DFT results

Ho2CuB8O16 (Pbam, orthorhombic) | r²SCAN+U | electric field gradient V_zz at Cu -18.4 ×10²¹ V/m² | η_Q(Cu) 0.09 | unsigned quadrupole coupling constant (QCC) of Cu 98.0 MHz | highest nuclear quadrupole resonance frequency of copper 49.0 MHz
CoF2·2H2O (P-1, triclinic) | r²SCAN+U+rVV10 | electric field gradient V_zz at Co -10.8 ×10²¹ V/m² | η_Q(Co) 0.84 | unsigned quadrupole coupling constant (QCC) of Co 110 MHz | highest nuclear quadrupole resonance frequency of cobalt 21.7 MHz | electric field gradient V_zz at O -15.1 ×10²¹ V/m² | η_Q(O) 0.59
VMo8 (I4/mmm, tetragonal) | r²SCAN | electric field gradient V_zz at V 0.09 ×10²¹ V/m² | η_Q(V) 0.00 | unsigned quadrupole coupling constant (QCC) of V 0.114 MHz | highest nuclear quadrupole resonance frequency of vanadium 0.024 MHz
Bi2NiTiO6 (R3, rhombohedral) | r²SCAN+U | electric field gradient V_zz at Ni 0.093 ×10²¹ V/m² | η_Q(Ni) 0.00 | unsigned quadrupole coupling constant (QCC) of Ni 0.366 MHz | highest nuclear quadrupole resonance frequency of nickel 0.183 MHz | electric field gradient V_zz at Ti 2.26 ×10²¹ V/m² | η_Q(Ti) 0.00
PbZnVO4(OH) (Pnma, orthorhombic) | r²SCAN | electric field gradient V_zz at V 1.13 ×10²¹ V/m² | η_Q(V) 0.37 | unsigned quadrupole coupling constant (QCC) of V 1.42 MHz | highest nuclear quadrupole resonance frequency of vanadium 0.299 MHz | electric field gradient V_zz at H 3.44 ×10²¹ V/m² | η_Q(H) 0.00
LiMnPu2O8 (Cmmm, orthorhombic) | r²SCAN+U | electric field gradient V_zz at Li -0.23 ×10²¹ V/m² | η_Q(Li) 0.27 | unsigned quadrupole coupling constant (QCC) of Li 0.219 MHz | highest nuclear quadrupole resonance frequency of lithium 0.111 MHz | electric field gradient V_zz at Mn -1.44 ×10²¹ V/m² | η_Q(Mn) 0.22
Tl5Nb2S4Br9 (Immm, orthorhombic) | r²SCAN+rVV10 | electric field gradient V_zz at Nb 10.7 ×10²¹ V/m² | η_Q(Nb) 0.24 | unsigned quadrupole coupling constant (QCC) of Nb 83.2 MHz | highest nuclear quadrupole resonance frequency of niobium 13.8 MHz | electric field gradient V_zz at S 18.3 ×10²¹ V/m² | η_Q(S) 0.21
MgAlCrO4 (Imma, orthorhombic) | r²SCAN+U | electric field gradient V_zz at Mg 0.38 ×10²¹ V/m² | η_Q(Mg) 0.29 | unsigned quadrupole coupling constant (QCC) of Mg 1.84 MHz | highest nuclear quadrupole resonance frequency of magnesium 0.543 MHz | electric field gradient V_zz at Al -0.69 ×10²¹ V/m² | η_Q(Al) 0.87
Ag8GeTe6 (P1, triclinic) | r²SCAN+rVV10 | electric field gradient V_zz at Ge -2.57 ×10²¹ V/m² | η_Q(Ge) 0.56 | unsigned quadrupole coupling constant (QCC) of Ge 12.2 MHz | highest nuclear quadrupole resonance frequency of germanium 1.98 MHz
VRh4Al5 (P4/mmm, tetragonal) | r²SCAN | electric field gradient V_zz at V 5.26 ×10²¹ V/m² | η_Q(V) 0.00 | unsigned quadrupole coupling constant (QCC) of V 6.61 MHz | highest nuclear quadrupole resonance frequency of vanadium 1.42 MHz
ZrRuPtIn (I-4m2) | r²SCAN | electric field gradient V_zz at In 1.23 ×10²¹ V/m² | η_Q(In) 0.00 | unsigned quadrupole coupling constant (QCC) of In 22.9 MHz | highest nuclear quadrupole resonance frequency of indium 3.82 MHz
Sc8CS4 (R-3m, rhombohedral) | r²SCAN | electric field gradient V_zz at C -0.02 ×10²¹ V/m²
K4Ce3VO8 (R-3m, rhombohedral) | r²SCAN+U | electric field gradient V_zz at V 0.03 ×10²¹ V/m²
K2Ag2PuSe4 (C2/m, monoclinic) | r²SCAN+rVV10 | electric field gradient V_zz at K -0.57 ×10²¹ V/m² | η_Q(K) 0.07 | unsigned quadrupole coupling constant (QCC) of K 0.836 MHz | highest nuclear quadrupole resonance frequency of potassium 0.419 MHz | electric field gradient V_zz at Ag 0.70 ×10²¹ V/m² | η_Q(Ag) 0.77
GaPO4 (I-4, tetragonal) | r²SCAN | electric field gradient V_zz at O 11.1 ×10²¹ V/m² | η_Q(O) 0.37 | unsigned quadrupole coupling constant (QCC) of O 6.87 MHz | highest nuclear quadrupole resonance frequency of oxygen 2.01 MHz
cinnabar (HgS) | r²SCAN+rVV10 | electric field gradient V_zz at S -12.8 ×10²¹ V/m² | η_Q(S) 0.48 | unsigned quadrupole coupling constant (QCC) of S 21.5 MHz | highest nuclear quadrupole resonance frequency of sulfur 11.2 MHz